formula  space group  theory  result
FeNbHf2  No. 63  r2SCAN meta-GGA  cell volume V (16 atoms) 292.5 Å³
SnPdTi  No. 115  GGA-PBEsol  unit cell volume 1035 Å³; number of formula units Z 18; volume per atom 19.17 Å³
Ta2WN3  P-62m  MACE-MPA-0 (machine-learned potential)  unit cell volume (Z = 1) 65.82 Å³
Ag4HClBr2  No. 10  GGA-PBEsol  cell volume V (Z = 1) 151.1 Å³
TaGeSb  No. 129  r2SCAN meta-GGA  unit cell volume 114.4 Å³; number of atoms in the cell 6
FeSr2O3Cl  No. 129  r2SCAN+rVV10  cell volume 217.6 Å³; number of atoms in the cell 14
Ti5HfMg3O3N6  No. 12  r2SCAN meta-GGA  cell volume 702.7 Å³; number of formula units Z 4; volume per atom 9.760 Å³
MoSeTe  No. 156  r2SCAN+rVV10  volume of the unit cell 69.12 Å³; number of atoms in the cell 3; volume per atom 23.04 Å³
Al2Zn2La  No. 139  r2SCAN meta-GGA  unit cell volume 197.5 Å³; number of formula units Z 2; volume per atom 19.75 Å³
Al5Co2Ru3  No. 166  OFR2  volume of the unit cell (hexagonal axes, 30 atoms) 373.7 Å³
CoLa2CaO6  No. 148  GAM  volume of the unit cell (hexagonal axes) 404.4 Å³; number of atoms in the cell 30
NiMg2O3  No. 71  r2SCAN+U  volume of the unit cell 110.9 Å³; number of atoms in the cell 12
Al11Cd  No. 38  PET-OMat-S (machine-learned potential)  volume of the unit cell (24 atoms) 412.2 Å³
VCo3Li2O8  No. 166  GGA-PBEsol  unit-cell volume (hexagonal axes) 378.4 Å³; number of formula units Z 3; volume per atom 9.010 Å³
Cd3HgS2Se2  No. 160  HISS  unit cell volume (hexagonal axes, 24 atoms) 517.1 Å³; volume per atom 21.55 Å³
AgCuCs2Po2  No. 115  WC  conventional cell volume 208.8 Å³; number of formula units Z 1
HgAsO3  No. 162  r2SCAN+rVV10  volume of the conventional unit cell (Z = 2) 155.5 Å³
PbO2  No. 61  r2SCAN meta-GGA  cell volume V (24 atoms) 303.8 Å³
Zn2CuRu  No. 123  r2SCAN meta-GGA  conventional cell volume 51.56 Å³; number of formula units Z 1
Os2Ta2Si  No. 164  r2SCAN meta-GGA  volume of the conventional unit cell 85.00 Å³; number of formula units Z 1; volume per atom 17.00 Å³
Si3C2Sn  No. 156  rev-vdW-DF2  unit-cell volume 89.86 Å³; number of formula units Z 1
Fe4TiHf  No. 216  r2SCAN meta-GGA  volume of the unit cell 333.4 Å³; number of formula units Z 4
Ag2SiS3  No. 36  r2SCAN+rVV10  conventional cell volume (24 atoms) 501.1 Å³; volume per atom 20.88 Å³
La2Cs2SSe3  No. 156  r2SCAN+D3(BJ)  unit cell volume 278.7 Å³; number of formula units Z 1
CsRbSe3  Cmc21  GGA-PBE  cell volume 762.8 Å³; number of formula units Z 4
rutile-type SiO2  -  PBEsol+D3(BJ)  conventional cell volume (Z = 2) 46.82 Å³
Bi3W  No. 164  r2SCAN+rVV10  volume of the unit cell (80 atoms) 2425 Å³; volume per atom 30.31 Å³
NaSrCu  Cmcm  r2SCAN meta-GGA  conventional cell volume (Z = 4) 386.2 Å³
Ni3Nb2Si4  No. 164  GGA-PBEsol  unit cell volume (9 atoms) 127.7 Å³
Hg2ZnAu6Pt3  No. 35  GAM  conventional cell volume (Z = 2) 440.3 Å³
Ir4Bi3SbP4  P1  r2SCAN meta-GGA  conventional cell volume 234.9 Å³; number of atoms in the cell 12; volume per atom 19.58 Å³
SnCaS3  No. 63  r2SCAN meta-GGA  conventional cell volume 433.8 Å³; number of formula units Z 4